Simulation summary

PBEsol predicts that LaYSbP [R3m] has a C13 of 55.59 GPa, a C33 of 110.0 GPa, a C44 of 60.13 GPa, a ν_H of 0.266, a polycrystalline longitudinal sound velocity of 4.648 km/s and a transverse wave speed c_T in a polycrystalline solid of 2.624 km/s.
HSE06 gives AuCu2Rh [P4/mmm, #123] (remark: doubtful: it relaxed to a cell whose proportions differ from the given one's by over 8%) a C13 of 160.5 GPa, a C33 of 185.1 GPa, a C44 of 101.6 GPa, a ν_H of 0.372, a polycrystalline longitudinal sound velocity of 4.224 km/s and a transverse wave speed c_T in a polycrystalline solid of 1.906 km/s.
PBEsol gives HfRhCuZn [I-4m2] a C13 of 151.5 GPa, a C33 of 238.3 GPa, a C44 of 70.85 GPa, an isotropically averaged Drude plasma energy of 2.454 eV, an in-plane Drude plasma frequency of 2.863 eV and a ħω_p,c of 1.292 eV.
BEEF-vdW predicts that CdN2Zr [I41/amd, #141] has a C13 of 116.3 GPa, a C33 of 171.6 GPa, a C44 of 90.80 GPa, a ν_H of 0.292, a polycrystalline longitudinal sound velocity of 6.045 km/s and a transverse wave speed c_T in a polycrystalline solid of 3.279 km/s.